According to r²SCAN, Y3Ni3Cu [Cmcm] has an electrons per atom (filled shells, Y 4d) of 2.2, a band centre from the Fermi level (filled shells, Y 4d) of -2.17 eV, an electrons per atom (filled shells, Ni 3d) of 8.9, a band centre from the Fermi level (filled shells, Ni 3d) of -1.93 eV, an electrons per atom (filled shells, Cu 3d) of 9.7 and a band centre from the Fermi level (filled shells, Cu 3d) of -3.10 eV.
At the r²SCAN level, rock-salt BaO (remark: doubtful: two programs disagree under PBEsol) shows a mean linear thermal expansion coefficient at 300 K of 14.38 10⁻⁶/K. Experimentally, it has a linear thermal expansion coefficient of 12.8 10⁻⁶/K.
At the PET-OMat-S (machine-learned potential) level, Ti3ZnAl [Cmcm] (remark: without LO-TO splitting) shows a top optical phonon of 316 cm⁻¹.
At the r²SCAN level, Sc₆RuPt₅ [#65] shows an elastic constant (C44) of 58.6 GPa, an elastic constant (C55) of 59.5 GPa and an elastic constant (C66) of 12.5 GPa.
According to HSE, Ti₄InO₂S [#187] has a calculated band gap of 0.00 eV.
At the r²SCAN level, La2Pd3InSn4 [P-4m2] shows an electrons per atom (filled shells, In 5s) of 1.0, a band centre from the Fermi level (filled shells, In 5s) of -6.63 eV, an electrons per atom (filled shells, In 5p) of 2.1, a band centre from the Fermi level (filled shells, In 5p) of -3.83 eV, an electrons per atom (filled shells, Sn 5s) of 1.3 and a band centre from the Fermi level (filled shells, Sn 5s) of -7.81 eV.
According to r2SCAN with HSE06 band edges, F vacancy in SrTaF7 [P21/m] (site 2e at 0.65 0.25 0.05) (remark: further charges may be stable) has an emission width at 300 K (hole capture at charge 0) of 0.83 eV.
At the r2SCAN+rVV10 level, RbLiI₂Br₆ [#1] shows a quadrupole coupling size (Li) of 0.088 MHz and a highest NQR line (Li) of 0.046 MHz.